Calculated properties

Q: What does r2SCAN+rVV10 give for La2Ru (C2/m)?
A: The energy above hull is 58 meV/atom, the cohesive energy is 5.29 eV/atom, the states at Fermi level is 0.64 per eV per atom, the unenhanced Sommerfeld coefficient is 4.56 mJ/(mol K²) and the density is 6.97 g/cm³.

Q: What does PET-MAD, harmonic, at constant volume, on a structure that the potential relaxed and DFT didn't give for Hf2SiN4 (Pnma)?
A: The harmonic heat capacity at 298 K by a learned potential is 119.7 J/(mol K).

Q: What does r²SCAN give for ZnRh2O4 (Fd-3m)?
A: The vibrational entropy (50 K) is 4.9 J/(mol K), the vibrational entropy (100 K) is 23.8 J/(mol K), the vibrational entropy (200 K) is 71.4 J/(mol K), the vibrational entropy (298 K) is 116.9 J/(mol K), the vibrational entropy (600 K) is 219.8 J/(mol K) and the vibrational entropy (1000 K) is 304.5 J/(mol K).

Task: estimate the r2SCAN+rVV10 result for La5IrS4 (I4/m).
Answer: energy above hull 23 meV/atom, cohesive energy 6.20 eV/atom, states at Fermi level 0.88 per eV per atom, unenhanced Sommerfeld coefficient 20.7 mJ/(mol K²), density 6.52 g/cm³ and formation energy with spin-orbit coupling -2.097 eV/atom

Q: What does r²SCAN give for CaCuMg30O32 (P4/mmm)?
A: The vibrational entropy (50 K) is 13 J/(mol K), the vibrational entropy (100 K) is 96 J/(mol K), the vibrational entropy (200 K) is 486 J/(mol K), the vibrational entropy (298 K) is 896 J/(mol K), the vibrational entropy (600 K) is 1850 J/(mol K) and the vibrational entropy (1000 K) is 2624 J/(mol K).

Task: estimate the PBEsol+DMFT result for Fe3Al2 (Fdd2).
Answer: electronic heat capacity coefficient γ 62.20 mJ/(mol K²)

Task: estimate the r²SCAN result for NaInS2 (R-3m).
Answer: isochoric heat capacity (50 K) 24.8 J/(mol K), isochoric heat capacity (100 K) 59.6 J/(mol K), isochoric heat capacity (200 K) 86.0 J/(mol K), isochoric heat capacity (298 K) 93.2 J/(mol K), isochoric heat capacity (600 K) 98.0 J/(mol K) and isochoric heat capacity (1000 K) 99.2 J/(mol K)

Q: What does PET-MAD, harmonic, at constant volume, on a structure that the potential relaxed and DFT didn't give for Ba2GaO3 (Pc)?
A: The harmonic heat capacity at 298 K by a learned potential is 130.2 J/(mol K).

Q: What does r2SCAN, harmonic, at constant volume give for ScCo2B2 (I4/mmm)?
A: The harmonic heat capacity at 298 K by r2SCAN is 96.5 J/(mol K).

Q: What does r²SCAN give for LaPt2Si2 (P2_1/c)?
A: The energy above hull is 0.0 meV/atom, the cohesive energy is 6.12 eV/atom, the states at Fermi level is 0.37 per eV per atom, the unenhanced Sommerfeld coefficient is 4.35 mJ/(mol K²), the density is 10.58 g/cm³ and the formation energy with spin-orbit coupling is -1.179 eV/atom.

Q: What does a learned potential, harmonic, at constant volume, without any electrons' part, on a structure that the potential relaxed and DFT didn't give for Ca23ZnZr4O32 (Amm2) (element: Zn)?
A: The harmonic heat capacity at 298 K by a learned potential is 1218 J/(mol K).

Q: What does r²SCAN give for Mg14AlSb (Amm2)?
A: The energy above hull is 72 meV/atom, the cohesive energy is 1.89 eV/atom, the states at Fermi level is 0.33 per eV per atom, the unenhanced Sommerfeld coefficient is 12.3 mJ/(mol K²), the density is 2.28 g/cm³ and the formation energy with spin-orbit coupling is -0.011 eV/atom.